Computed values

| Crystal | Symmetry | Method | Plasma frequency [eV] | Rms Fermi velocity [×10⁵ m/s] | Resistivity times mean free path [×10⁻¹⁶ Ω m²] | Lowest plasma frequency [eV] | Highest plasma frequency [eV] | Resistivity times mean free path along best axis [×10⁻¹⁶ Ω m²] |
|---|---|---|---|---|---|---|---|---|
| Rb4IO6 | R-3c | r2SCAN | 0.26 | 0.35 | 277 | 0.24 | 0.27 | 270 |